{"formula": "huntite-type LuAl₃(BO₃)₄", "xc": "DFT-r2SCAN", "calculated direct band gap [eV]": 6.52}
{"formula": "α-Ta₂C", "xc": "DFT-r2SCAN", "density of states at the Fermi level with spin-orbit coupling [per eV per atom]": 0.19, "cohesive energy with SOC [eV/atom]": 8.26, "experiment": "Ta2C (hexagonal): cohesive energy 8.58 eV per atom (atomization energy from thermochemical data at 298 K)"}
{"formula": "C₁₆H₁₉BrO₃S", "sg": "P1̄, no. 2", "xc": "r²SCAN + spin-orbit coupling", "magnitude of the valence-band spin splitting [meV]": 0.00, "k-linear spin-splitting coefficient of the valence band [eV Å]": 0.00, "conduction-electron spin splitting [meV]": 0.00, "k-linear conduction-band spin-splitting coefficient [eV Å]": 0.00}
{"formula": "Na4Mg3H10", "sg": "I4/mmm", "xc": "r²SCAN shifted to the HSE06 gap", "refractive index for 589 nm light polarised normal to the c axis": 1.80, "refractive index along the c axis at 589 nm": 1.79}
{"formula": "U₂Cu₄As₅", "sg": "I4/mmm, no. 139", "xc": "DFT-r2SCAN", "principal component of the electric field gradient at the copper site [×10²¹ V/m²]": 0.27, "asymmetry parameter of the electric field gradient at Cu": 0.09, "magnitude of the Cu quadrupole coupling constant [MHz]": 1.41, "maximum copper nuclear quadrupole resonance (NQR) frequency [MHz]": 0.708}
{"formula": "CeFe₉Si₄", "sg": "I4/mcm, no. 140", "xc": "DFT-r2SCAN", "3p-projected electron count per Si site in the occupied bands": 3.2, "EF-referenced center of mass of the occupied Si 3p partial DOS [eV]": -4.08}
{"formula": "ZrTiZnN", "sg": "Cmcm, no. 63", "xc": "DFT-r2SCAN", "average net Bader charge per Zr atom [e]": 1.50, "average net Bader charge per Ti atom [e]": 1.40, "average net Bader charge per Zn atom [e]": -0.96, "average net Bader charge per N atom [e]": -1.94}
{"formula": "CsNiPuS₃", "sg": "Cmcm, no. 63", "xc": "r²SCAN+rVV10", "5p-projected electron count per Cs site in the occupied bands": 6.0, "band center ε_5p − E_VBM of occupied Cs states [eV]": -8.71, "3d-projected electron count per Ni site in the occupied bands": 8.6, "band center ε_3d − E_VBM of occupied Ni states [eV]": -2.08, "6d-projected electron count per Pu site in the occupied bands": 2.5, "5f-projected electron count per Pu site in the occupied bands": 5.2}
{"formula": "Au₃Sb₂F₁₈", "sg": "P2₁/c, no. 14", "xc": "r²SCAN+rVV10", "electron band mass [m0]": 17.00}
{"formula": "Mo₅Al₂₂(010)", "sg": "Fdd2, no. 43", "case": "Al-terminated, with Al, Al and Mo beneath", "xc": "DFT-r2SCAN", "work function Φ [eV]": 4.2}
{"formula": "Pt₂NiAgAl₆", "sg": "P3m1, no. 156", "xc": "EAM (force field)", "remark": "without LO-TO splitting", "highest Γ-point phonon frequency [cm^-1]": 307}
{"formula": "NH4MgBr3", "sg": "P63", "xc": "r²SCAN+rVV10", "average Bader volume of N [Å^3]": 17.2, "average Bader volume of H [Å^3]": 3.2, "average Bader volume of Mg [Å^3]": 5.8, "average Bader volume of Br [Å^3]": 39.4}